| Compound | Space group | System | Functional | Holes' conductivity mass on HSE06's bands [mₑ] |
|---|---|---|---|---|
| Al2MgSi4C6 | No. 164 | carriers: holes | a thermal average over PBEsol's bands (fitted to HSE06's) | 2.678 |
| chalcopyrite SnBeAs2 | - | - | a thermal average over PBEsol's bands (fitted to HSE06's, with spin-orbit coupling) | 0.353 |